When CaSn₂Sb₂Te (space group P4/nmm) is calculated with r²SCAN, for the best-conducting or the mean polarisation (remark: above a zero of ε1 at 4.63 eV that is too damped to count), the energy of the lowest plasmon for the best-conducting or the mean polarisation is 14.71 eV.
We ran r²SCAN+rVV10, for the best-conducting or the mean polarisation on BaPt₂Bi₂ (space group P2₁/m) (remark: above a zero of ε1 at 2.30 eV that is too damped to count) and found that its energy of the lowest plasmon for the best-conducting or the mean polarisation is 11.31 eV.
When BaAs (space group Fm3̄m) is calculated with r²SCAN+rVV10, for the best-conducting or the mean polarisation, the energy of the lowest plasmon for the best-conducting or the mean polarisation is 1.79 eV.
We ran r²SCAN, for the best-conducting or the mean polarisation on Sr₂Pt₂SiP (space group P6̄m2) (wavelength: 633, thickness: 10) and found that its energy of the lowest plasmon for the best-conducting or the mean polarisation is 13.70 eV.
We ran r²SCAN+rVV10, for the best-conducting or the mean polarisation on Sr₃Tl₂Ge (space group Cmcm) and found that its energy of the lowest plasmon for the best-conducting or the mean polarisation is 10.63 eV.
We ran r²SCAN, for the best-conducting or the mean polarisation on Nb3N4 (space group P63/m) (remark: above a zero of ε1 at 1.23 eV that is too damped to count) and found that its energy of the lowest plasmon for the best-conducting or the mean polarisation is 13.93 eV.
We ran r²SCAN, for the best-conducting or the mean polarisation on PdAs (space group Pm-3m) (remark: above a zero of ε1 at 2.45 eV that is too damped to count) and found that its energy of the lowest plasmon for the best-conducting or the mean polarisation is 18.55 eV.
We ran PBEsol, for the best-conducting or the mean polarisation on Nb₉C₈ (space group P3̄1m) (wavelength: 633, thickness: 10) (remark: above a zero of ε1 at 2.76 eV that is too damped to count) and found that its energy of the lowest plasmon for the best-conducting or the mean polarisation is 22.67 eV.
When Mg₃NiPd₂Sn₃ (space group I4̄m2) is calculated with r²SCAN, for the best-conducting or the mean polarisation (remark: above a zero of ε1 at 2.76 eV that is too damped to count), the energy of the lowest plasmon for the best-conducting or the mean polarisation is 14.46 eV.
We ran r²SCAN, for the best-conducting or the mean polarisation on BaGa₂Al₂ (space group I4/mmm) and found that its energy of the lowest plasmon for the best-conducting or the mean polarisation is 12.31 eV.
When Ni3S2 (space group R32) is calculated with r²SCAN, for the best-conducting or the mean polarisation (remark: above a zero of ε1 at 0.38 eV that is too damped to count), the energy of the lowest plasmon for the best-conducting or the mean polarisation is 22.29 eV.
When SrMg2 (space group Fd-3m) is calculated with r²SCAN, for the best-conducting or the mean polarisation, the energy of the lowest plasmon for the best-conducting or the mean polarisation is 9.62 eV.
We ran r²SCAN+rVV10, for the best-conducting or the mean polarisation on ScCuAsP (space group P4/nmm) (remark: above a zero of ε1 at 2.32 eV that is too damped to count) and found that its energy of the lowest plasmon for the best-conducting or the mean polarisation is 18.33 eV.
When Ca₃CuZr₂N₄ (space group R3m) is calculated with r²SCAN+rVV10, for the best-conducting or the mean polarisation, the energy of the lowest plasmon for the best-conducting or the mean polarisation is 13.07 eV.
When Mg₂Hg (space group Pnma) is calculated with r²SCAN, for the best-conducting or the mean polarisation, the energy of the lowest plasmon for the best-conducting or the mean polarisation is 9.94 eV.
When Li2In3 (space group R-3m) is calculated with r²SCAN, for the best-conducting or the mean polarisation, the energy of the lowest plasmon for the best-conducting or the mean polarisation is 11.10 eV.
When half-Heusler MgNiSb (wavelength: 633, thickness: 200) is calculated with PBEsol, for the best-conducting or the mean polarisation, the energy of the lowest plasmon for the best-conducting or the mean polarisation is 15.18 eV.
When YBi₂Te (space group Cmcm) is calculated with r²SCAN, for the best-conducting or the mean polarisation, the energy of the lowest plasmon for the best-conducting or the mean polarisation is 15.30 eV.
When Nb2In7C (space group R-3m) (wavelength: 1240, thickness: 10) is calculated with r²SCAN, for the best-conducting or the mean polarisation, the energy of the lowest plasmon for the best-conducting or the mean polarisation is 13.15 eV.
When CaPdSb (space group Pnma) (wavelength: 633, thickness: 10) is calculated with PBE, for the best-conducting or the mean polarisation, the energy of the lowest plasmon for the best-conducting or the mean polarisation is 12.30 eV.
We ran r²SCAN, for the best-conducting or the mean polarisation on Th₂Re₂Si₂C (space group C2/m) and found that its energy of the lowest plasmon for the best-conducting or the mean polarisation is 17.09 eV.
When SrRu₂Sn₂ (space group I4/mmm) (wavelength: 633, thickness: 10) is calculated with PBEsol, for the best-conducting or the mean polarisation (remark: above a zero of ε1 at 0.27 eV that is too damped to count), the energy of the lowest plasmon for the best-conducting or the mean polarisation is 12.16 eV.